r2SCAN+rVV10 shifted to the HSE06 gap predicts that TmAgTe2 (P-3m1) (remark: 4f levels left out) has a computed energy difference ΔE (absorption onset minus band gap) of 0.71 eV, a direct optical absorption onset E_onset at 10 μm⁻¹ of 2.05 eV, a direct-transition absorption coefficient α(589 nm) of 14 per μm and an ideal solar cell efficiency η (thickness L = 0.5 μm, direct absorption) of 13.7 %. r2SCAN shifted to the HSE06 gap gives CeZnPO (R-3m) a computed energy difference ΔE (absorption onset minus band gap) of 0.04 eV, a direct optical absorption onset E_onset at 10 μm⁻¹ of 2.12 eV, a direct-transition absorption coefficient α(589 nm) of 7.8 per μm and an ideal solar cell efficiency η (thickness L = 0.5 μm, direct absorption) of 19.8 %. r2SCAN+rVV10 shifted to the HSE06 gap gives K2Pu3Cl8 (C2/m) a computed energy difference ΔE (absorption onset minus band gap) of 0.19 eV, a direct optical absorption onset E_onset at 10 μm⁻¹ of 0.55 eV, a direct-transition absorption coefficient α(589 nm) of 5.7 per μm and an ideal solar cell efficiency η (thickness L = 0.5 μm, direct absorption) of 6.1 %. r2SCAN shifted to the HSE06 gap gives AgGaO2 (R3m) a computed energy difference ΔE (absorption onset minus band gap) of 0.81 eV, a direct optical absorption onset E_onset at 10 μm⁻¹ of 3.67 eV, a direct-transition absorption coefficient α(589 nm) of 0.00 per μm and an ideal solar cell efficiency η (thickness L = 0.5 μm, direct absorption) of 6.3 %. r2SCAN+rVV10 shifted to the HSE06 gap predicts that CdS (cadmium monosulfide) (Pmmn) has a computed energy difference ΔE (absorption onset minus band gap) of 0.10 eV, a direct optical absorption onset E_onset at 10 μm⁻¹ of 3.33 eV, a direct-transition absorption coefficient α(589 nm) of 0.00 per μm and an ideal solar cell efficiency η (thickness L = 0.5 μm, direct absorption) of 16.2 %. r2SCAN+U shifted to the HSE06 gap gives Mg2MnVO6 (P1) a computed energy difference ΔE (absorption onset minus band gap) of 0.19 eV, a direct optical absorption onset E_onset at 10 μm⁻¹ of 2.19 eV, a direct-transition absorption coefficient α(589 nm) of 6.0 per μm and an ideal solar cell efficiency η (thickness L = 0.5 μm, direct absorption) of 20.7 %. r2SCAN shifted to the HSE06 gap+SOC predicts that Rb2Sn2SbP (P3m1) has a computed energy difference ΔE (absorption onset minus band gap) of 0.27 eV, a direct optical absorption onset E_onset at 10 μm⁻¹ of 2.07 eV, a direct-transition absorption coefficient α(589 nm) of 11 per μm and an ideal solar cell efficiency η (thickness L = 0.5 μm, direct absorption) of 7.9 %. r2SCAN shifted to the HSE06 gap predicts that Na3MgRu2O6 (P-1) has a computed energy difference ΔE (absorption onset minus band gap) of 0.04 eV, a direct optical absorption onset E_onset at 10 μm⁻¹ of 1.60 eV, a direct-transition absorption coefficient α(589 nm) of 24 per μm and an ideal solar cell efficiency η (thickness L = 0.5 μm, direct absorption) of 31.7 %. r2SCAN+U shifted to the HSE06 gap gives MgMn4Si8O22 (P1) a computed energy difference ΔE (absorption onset minus band gap) of 0.00 eV, a direct optical absorption onset E_onset at 10 μm⁻¹ of 1.99 eV, a direct-transition absorption coefficient α(589 nm) of 12 per μm and an ideal solar cell efficiency η (thickness L = 0.5 μm, direct absorption) of 15.9 %. r2SCAN shifted to the HSE06 gap predicts that Mg4ZrN4 (P-1) has a computed energy difference ΔE (absorption onset minus band gap) of 0.36 eV, a direct optical absorption onset E_onset at 10 μm⁻¹ of 3.79 eV, a direct-transition absorption coefficient α(589 nm) of 0.00 per μm and an ideal solar cell efficiency η (thickness L = 0.5 μm, direct absorption) of 6.7 %. r2SCAN shifted to the HSE06 gap gives In2SnS4 (Pnma) a computed energy difference ΔE (absorption onset minus band gap) of 0.64 eV, a direct optical absorption onset E_onset at 10 μm⁻¹ of 2.31 eV, a direct-transition absorption coefficient α(589 nm) of 2.2 per μm and an ideal solar cell efficiency η (thickness L = 0.5 μm, direct absorption) of 17.4 %. r2SCAN shifted to the HSE06 gap predicts that AgCu2AsS4 (I-42m) has a computed energy difference ΔE (absorption onset minus band gap) of 0.05 eV, a direct optical absorption onset E_onset at 10 μm⁻¹ of 1.82 eV, a direct-transition absorption coefficient α(589 nm) of 44 per μm and an ideal solar cell efficiency η (thickness L = 0.5 μm, direct absorption) of 31.5 %. r2SCAN shifted to the HSE06 gap predicts that Y2Ag3BiS6 (C2/m) has a computed energy difference ΔE (absorption onset minus band gap) of 0.71 eV, a direct optical absorption onset E_onset at 10 μm⁻¹ of 2.86 eV, a direct-transition absorption coefficient α(589 nm) of 0.00 per μm and an ideal solar cell efficiency η (thickness L = 0.5 μm, direct absorption) of 8.1 %. r2SCAN shifted to the HSE06 gap predicts that NaCuHfSe3 (Pnma) has a computed energy difference ΔE (absorption onset minus band gap) of 0.19 eV, a direct optical absorption onset E_onset at 10 μm⁻¹ of 2.71 eV, a direct-transition absorption coefficient α(589 nm) of 2.1 per μm and an ideal solar cell efficiency η (thickness L = 0.5 μm, direct absorption) of 18.9 %. r2SCAN+U shifted to the HSE06 gap gives Sr3Fe2O5 (Immm) a computed energy difference ΔE (absorption onset minus band gap) of 0.46 eV, a direct optical absorption onset E_onset at 10 μm⁻¹ of 3.74 eV, a direct-transition absorption coefficient α(589 nm) of 0.00 per μm and an ideal solar cell efficiency η (thickness L = 0.5 μm, direct absorption) of 8.7 %. r2SCAN+rVV10 shifted to the HSE06 gap gives K2PdAs2Se6 (P-3) a computed energy difference ΔE (absorption onset minus band gap) of 0.38 eV, a direct optical absorption onset E_onset at 10 μm⁻¹ of 1.35 eV, a direct-transition absorption coefficient α(589 nm) of 30 per μm and an ideal solar cell efficiency η (thickness L = 0.5 μm, direct absorption) of 19.4 %. r2SCAN+U shifted to the HSE06 gap gives MoSi2O6 (C2/c) a computed energy difference ΔE (absorption onset minus band gap) of 0.16 eV, a direct optical absorption onset E_onset at 10 μm⁻¹ of 4.46 eV, a direct-transition absorption coefficient α(589 nm) of 2.1 per μm and an ideal solar cell efficiency η (thickness L = 0.5 μm, direct absorption) of 16.0 %. r2SCAN+U+rVV10 shifted to the HSE06 gap predicts that CsSrCo2Br8 (P-1) has a computed energy difference ΔE (absorption onset minus band gap) of 0.00 eV, a direct optical absorption onset E_onset at 10 μm⁻¹ of 3.82 eV, a direct-transition absorption coefficient α(589 nm) of 7.5 per μm and an ideal solar cell efficiency η (thickness L = 0.5 μm, direct absorption) of 30.5 %.